When Fe2Rh6B (space group Fm-3m) is calculated with r2SCAN meta-GGA, the electric field gradient Vzz at Fe is 0.00 ×10²¹ V/m², the electric field gradient Vzz at Rh is -1.79 ×10²¹ V/m², the asymmetry parameter of the electric field gradient at Rh is 0.00 and the electric field gradient Vzz at B is 0.00 ×10²¹ V/m².
We ran r²SCAN+rVV10 on RbTlSnSe3 (space group C2/m) and found that its electric field gradient Vzz at Sn is -11.3 ×10²¹ V/m² and its asymmetry parameter of the electric field gradient at Sn is 0.74.
We ran r²SCAN+rVV10 on InSbSe₄ (space group P2/m) and found that its electric field gradient Vzz at In is 2.32 ×10²¹ V/m², its asymmetry parameter of the electric field gradient at In is 0.27, its magnitude of CQ(In) is 43.3 MHz, its frequency of the uppermost In NQR line is 7.17 MHz, its electric field gradient Vzz at Sb is -3.34 ×10²¹ V/m² and its asymmetry parameter of the electric field gradient at Sb is 0.08.
When Mg₃Ir₂Ga (space group Fd-3m) is calculated with r2SCAN meta-GGA, the electric field gradient Vzz at Mg is -2.79 ×10²¹ V/m², the asymmetry parameter of the electric field gradient at Mg is 0.27, the magnitude of CQ(Mg) is 13.4 MHz, the frequency of the uppermost Mg NQR line is 3.97 MHz, the electric field gradient Vzz at Ga is -5.03 ×10²¹ V/m² and the asymmetry parameter of the electric field gradient at Ga is 0.00.
When Ba₆Bi₃O (space group Cmc2₁) is calculated with r²SCAN+rVV10, the electric field gradient Vzz at O is -0.63 ×10²¹ V/m², the asymmetry parameter of the electric field gradient at O is 0.09, the magnitude of CQ(O) is 0.388 MHz and the frequency of the uppermost O NQR line is 0.116 MHz.
When BiGaTeO₆ (space group P-31c) is calculated with r2SCAN meta-GGA, the electric field gradient Vzz at Bi is -9.65 ×10²¹ V/m², the asymmetry parameter of the electric field gradient at Bi is 0.00, the magnitude of CQ(Bi) is 98.4 MHz, the frequency of the uppermost Bi NQR line is 16.4 MHz, the electric field gradient Vzz at Ga is 2.14 ×10²¹ V/m² and the asymmetry parameter of the electric field gradient at Ga is 0.00.
When Rb₄EuBr₆ (space group R-3c) is calculated with r²SCAN+rVV10, the electric field gradient Vzz at Eu is -0.26 ×10²¹ V/m², the asymmetry parameter of the electric field gradient at Eu is 0.00, the magnitude of CQ(Eu) is 5.77 MHz, the frequency of the uppermost Eu NQR line is 1.73 MHz, the electric field gradient Vzz at Br is 2.49 ×10²¹ V/m² and the asymmetry parameter of the electric field gradient at Br is 0.95.
We ran r²SCAN+U on Cu₂CoB₂O₆ (space group P2₁/c) and found that its electric field gradient Vzz at Co is 10.0 ×10²¹ V/m², its asymmetry parameter of the electric field gradient at Co is 0.36, its magnitude of CQ(Co) is 102 MHz and its frequency of the uppermost Co NQR line is 21.5 MHz.
We ran r2SCAN meta-GGA on TiTaNb₃ (space group C2/m) and found that its electric field gradient Vzz at Ti is -0.32 ×10²¹ V/m², its asymmetry parameter of the electric field gradient at Ti is 0.71, its magnitude of CQ(Ti) is 1.88 MHz, its frequency of the uppermost Ti NQR line is 0.382 MHz, its electric field gradient Vzz at Ta is 1.06 ×10²¹ V/m² and its asymmetry parameter of the electric field gradient at Ta is 0.38.
We ran r2SCAN meta-GGA on ScNbC₂ (space group P6₃/mmc) and found that its electric field gradient Vzz at Sc is 0.87 ×10²¹ V/m², its asymmetry parameter of the electric field gradient at Sc is 0.00, its magnitude of CQ(Sc) is 4.62 MHz, its frequency of the uppermost Sc NQR line is 0.990 MHz, its electric field gradient Vzz at Nb is -2.98 ×10²¹ V/m² and its asymmetry parameter of the electric field gradient at Nb is 0.00.
We ran r²SCAN+rVV10 on La₄SnSb₂ (space group I-42d) and found that its electric field gradient Vzz at La is -5.64 ×10²¹ V/m², its asymmetry parameter of the electric field gradient at La is 0.31, its magnitude of CQ(La) is 28.1 MHz, its frequency of the uppermost La NQR line is 5.96 MHz, its electric field gradient Vzz at Sn is 3.56 ×10²¹ V/m² and its asymmetry parameter of the electric field gradient at Sn is 0.00.
When DyVO₄ (space group I4₁/a) is calculated with r2SCAN meta-GGA, the electric field gradient Vzz at V is 5.07 ×10²¹ V/m², the asymmetry parameter of the electric field gradient at V is 0.00, the magnitude of CQ(V) is 6.38 MHz, the frequency of the uppermost V NQR line is 1.37 MHz, the electric field gradient Vzz at O is 3.09 ×10²¹ V/m² and the asymmetry parameter of the electric field gradient at O is 0.56.
When AgZn₅Al₂ (space group Pbam) is calculated with r2SCAN meta-GGA, the electric field gradient Vzz at Ag is -2.62 ×10²¹ V/m², the asymmetry parameter of the electric field gradient at Ag is 0.23, the electric field gradient Vzz at Al is -0.74 ×10²¹ V/m², the asymmetry parameter of the electric field gradient at Al is 0.87, the magnitude of CQ(Al) is 2.64 MHz and the frequency of the uppermost Al NQR line is 0.712 MHz.
When Pt4Sn12Bi (space group Im-3) is calculated with r2SCAN meta-GGA, the electric field gradient Vzz at Sn is 16.0 ×10²¹ V/m², the asymmetry parameter of the electric field gradient at Sn is 0.96 and the electric field gradient Vzz at Bi is 0.00 ×10²¹ V/m².
When Ac₂MgGeO₆ (space group P4/mmm) is calculated with r2SCAN meta-GGA, the electric field gradient Vzz at Mg is -2.49 ×10²¹ V/m², the asymmetry parameter of the electric field gradient at Mg is 0.00, the magnitude of CQ(Mg) is 12.0 MHz, the frequency of the uppermost Mg NQR line is 3.59 MHz, the electric field gradient Vzz at Ac is -4.94 ×10²¹ V/m² and the asymmetry parameter of the electric field gradient at Ac is 0.18.
When MgGa₂ (space group P6₃/mmc) is calculated with r2SCAN meta-GGA, the electric field gradient Vzz at Mg is 0.30 ×10²¹ V/m², the asymmetry parameter of the electric field gradient at Mg is 0.00, the magnitude of CQ(Mg) is 1.45 MHz, the frequency of the uppermost Mg NQR line is 0.435 MHz, the electric field gradient Vzz at Ga is 2.76 ×10²¹ V/m² and the asymmetry parameter of the electric field gradient at Ga is 0.00.